First-principles data

r²SCAN gives monoclinic ZnAuF₆ (P2₁/c) a B/G of 1.57, a longitudinal wave velocity of 3.18 km s⁻¹, a transverse sound velocity of 1.87 km s⁻¹, a mean sound velocity vm of 2.07 km s⁻¹, a characteristic Debye temperature Θ of 259 K and a κL,min of 0.68 W/(m K).
r²SCAN gives orthorhombic BaCa₂Zn₂ (Cmmm) an average Bader charge of Ba of 0.72 e, an average Bader charge of Ca of 0.96 e and an average Bader charge of Zn of -1.31 e.
r2SCAN+rVV10 predicts that Ag2PbCl4 (C2/m) has an atomic volume of 26.6 Å³ per atom.
r2SCAN+D3(BJ) gives orthorhombic Cu₂TiSnO₆ (Pmm2) (remark: not the ground state; without LO-TO splitting) an ω_max(Γ) of 758 1/cm.
r²SCAN gives hexagonal Ba₄Al₃Si₅ (P6̄m2) an elastic shear modulus of 37.6 GPa, a Young modulus of 90.6 GPa, a lateral contraction ratio ν of 0.21, a mass per unit volume of 3.91 g cm⁻³, a modulus of hydrostatic compression of 50.6 GPa and a universal anisotropy index A^U of 0.05.
MACE-MPA-0 (machine-learned potential) gives tetragonal Ru₃Mo₃Ni₂ (P4mm) (remark: without LO-TO splitting) an ω_max(Γ) of 219 1/cm.
r²SCAN predicts that monoclinic HfTiPd₄ (C2/m) has an ε″ (interband, 0.5 eV) of 30, an ε″ (interband, 0.75 eV) of 29, an ε″ (interband, 1 eV) of 25, an ε″ (interband, 1.25 eV) of 14, an ε″ (interband, 1.5 eV) of 11 and an ε″ (interband, 2 eV) of 15.
r2SCAN+rVV10 gives Tl2NpSnS4 (P2/m) a formation energy per atom of -0.99 eV atom⁻¹.
DD-RSH-CAM predicts that interstitial Te in CsNaTe (P4/nmm) (remark: further charges may be stable) has a (0/−2) transition level above the valence band of 2.84 eV and a (0/−2) transition level below the conduction band of 0.97 eV.
r²SCAN predicts that CaY2F8 (Cm) has an elastic stiffness C46 of 2.9 GPa.
r2SCAN+rVV10 predicts that Sc5Sb4Te (I4/m) has a reflectance at 450 nm of 42 %, a reflectance at 550 nm of 42 %, a reflectance at 633 nm of 41 % and a reflectance at 650 nm of 41 %.
PBEsol gives La2PbSnO6 (R-3) a formation energy per atom of -2.47 eV atom⁻¹.